First-principles data

RhMn$_{3}$Te$_{8}$ (space group R-3m) was studied in r²SCAN+rVV10, where its total magnetic moment per formula unit equals 8.85 Bohr magnetons. Within r2SCAN, V$_{4}$Al$_{3}$ (space group I4/mmm) is found to have a magnetic moment per formula unit of 0.00 μB. Li$_{2}$Ni$_{3}$O$_{6}$ (space group P-1) was studied in r²SCAN+U, where its total magnetic moment per formula unit equals 0.00 μB. Within r2SCAN, La$_{2}$InO (space group P4/nmm) is found to have a total spin moment of 0.00 μB/formula unit.